## K2OsO2Br2Cl2 in Fmmm
hybrid DFT (HSE06) results
mean nearest-neighbour distance of Br: 2.546 Å